Computed values

Formula	Symmetry	Functional	C_v(50 K) [J/(mol K)]	C_v(100 K) [J/(mol K)]	C_v(200 K) [J/(mol K)]	C_v(298 K) [J/(mol K)]	C_v(600 K) [J/(mol K)]	C_v(1000 K) [J/(mol K)]
Nb4V2Si5	Ibam	DFT (r2SCAN)	29	109	202	238	264	271
SrGa₂P₂	R3̄m	DFT (r2SCAN)	30.5	69.5	104.0	114.5	122.0	123.5
InCr(BF₄)F₂	P1	r²SCAN+U	64.8	104.4	148.5	173.7	205.2	216.9
Li₃NbO₄ (lithium orthoniobate)	P2/c	DFT (r2SCAN)	11.2	48.0	116.0	150.4	184.0	193.6
U(PO₄)Cl	Cmcm	r²SCAN+U	28.7	65.8	105.0	126.0	156.1	166.6
BiNF3	C2/c	r²SCAN+rVV10	38.0	68.0	98.0	108.5	117.5	121.0
BaCa2Y6O12	P-6	DFT (r2SCAN)	69	195	363	437	498	514
NiP₂S₆	C2	r²SCAN+rVV10	36.9	95.4	160.2	188.1	214.2	220.5
Sr₂Cu(BO₃)₂	C2/m	DFT (r2SCAN)	35	91	153	188	239	260
MgAsS₃	C2/m	r²SCAN+rVV10	22.5	59.5	97.0	110.5	121.0	123.5
RbC₄N₅	P2₁/c	DFT (r2SCAN)	55	87	119	145	194	222
Hf₃Nb₂Ga₃	P6₃/mcm	DFT (r2SCAN)	59.2	131.2	177.6	188.8	196.8	198.4
Mn₃Al₉Si	P6₃/mmc	DFT (r2SCAN)	25	124	243	283	313	320
SrSF	Cmce	DFT (r2SCAN)	16.8	42.3	62.4	68.7	73.2	74.1
SrMgBiF	P4/nmm	r²SCAN+rVV10	34.4	65.6	88.0	94.0	98.4	99.2
ordered ZnTe₀.₈Se₀.₂	P3m1	r²SCAN+rVV10	20.0	36.2	45.6	48.0	49.4	49.8